trigonal BaMg$_{2}$Bi$_{2}$ [P$\bar{3}$m1]
functional: DFT-r2SCAN
ρ: 5.84 g/cm3
ΔE vs. competing phases: -101 meV/atom
crystal binding energy relative to isolated atoms: 2.80 eV per atom
experiment: density = 5.95 g/cm³ (Al2CaSi2 type, X-ray density)

rhombohedral Ni$_{4}$P$_{3}$S$_{5}$ [R3]
functional: DFT-r2SCAN
ρ: 4.67 g/cm3
ΔE vs. competing phases: 54 meV/atom
crystal binding energy relative to isolated atoms: 4.03 eV per atom
total DOS at the Fermi energy: 0.31 per eV per atom

inverse Heusler Ti$_{2}$MnAl
functional: DFT-r2SCAN
ρ: 4.69 g/cm3
ΔE vs. competing phases: -71 meV/atom
crystal binding energy relative to isolated atoms: 4.42 eV per atom
total DOS at the Fermi energy: 0.05 per eV per atom

hexagonal TaIr$_{3}$ [P6$_{3}$/mmc]
functional: DFT-PBE
ρ: 20.83 g/cm3
ΔE vs. competing phases: 12 meV/atom
crystal binding energy relative to isolated atoms: 8.21 eV per atom
total DOS at the Fermi energy: 0.36 per eV per atom
experiment: TaIr3 (Pm-3m): density = 20.6 g/cm³ (approximate)

cubic Nb$_{3}$Fe$_{3}$C [Fd$\bar{3}$m]
functional: DFT-r2SCAN
ρ: 8.01 g/cm3
ΔE vs. competing phases: 3 meV/atom
crystal binding energy relative to isolated atoms: 6.11 eV per atom
total DOS at the Fermi energy: 0.50 per eV per atom

CaNi2Zn3 [P6/mmm], no spin
functional: DFT-r2SCAN
ρ: 6.36 g/cm3
crystal binding energy relative to isolated atoms: 2.94 eV per atom
total DOS at the Fermi energy: 0.50 per eV per atom

hexagonal Tb$_{2}$O$_{3}$ [P6$_{3}$/mmc]
functional: DFT-r2SCAN
ρ: 8.63 g/cm3
experiment: Tb2O3 (Ia-3): density = 7.87 g/cm³

orthorhombic MnSb$_{2}$S$_{4}$ [Ibam]
functional: r²SCAN+rVV10
ρ: 3.84 g/cm3
ΔE vs. competing phases: 92 meV/atom
crystal binding energy relative to isolated atoms: 3.50 eV per atom
experiment: MnSb2S4 (Pnma): density = 4.512 g/cm³ (single crystal, 295 K, X-ray density, single-crystal X-ray diffraction)

tetragonal MnVN$_{2}$ [P4/mmm]
functional: DFT-r2SCAN
ρ: 6.10 g/cm3
crystal binding energy relative to isolated atoms: 5.28 eV per atom
total DOS at the Fermi energy: 0.457 per eV per atom

rhombohedral MoB$_{3}$ [R$\bar{3}$m]
functional: DFT-r2SCAN
ρ: 5.83 g/cm3
ΔE vs. competing phases: 2 meV/atom
crystal binding energy relative to isolated atoms: 6.39 eV per atom
total DOS at the Fermi energy: 0.11 per eV per atom

rhombohedral AlTe$_{6}$I$_{3}$ [R$\bar{3}$c]
functional: r²SCAN+D4
ρ: 5.44 g/cm3
ΔE vs. competing phases: 105 meV/atom

hexagonal GdPdPb [P$\bar{6}$2m]
functional: DFT-r2SCAN
ρ: 11.29 g/cm3
ΔE vs. competing phases: -66 meV/atom
crystal binding energy relative to isolated atoms: 4.42 eV per atom
total DOS at the Fermi energy: 0.40 per eV per atom

orthorhombic BiCuSeCl$_{2}$ [Pnma]
functional: r²SCAN+D4
ρ: 6.08 g/cm3
ΔE vs. competing phases: 26 meV/atom

orthorhombic CsPO$_{3}$ [Pnma]
functional: DFT-r2SCAN
ρ: 3.55 g/cm3
ΔE vs. competing phases: 13 meV/atom
crystal binding energy relative to isolated atoms: 4.96 eV per atom

orthorhombic NaMgVO$_{4}$ [Pnma]
functional: DFT-r2SCAN
ρ: 3.27 g/cm3
ΔE vs. competing phases: 0 meV/atom
crystal binding energy relative to isolated atoms: 5.36 eV per atom

rhombohedral BiZrO$_{3}$F$_{3}$ [R3], treated as non-magnetic
functional: DFT-r2SCAN
ρ: 5.44 g/cm3
crystal binding energy relative to isolated atoms: 4.83 eV per atom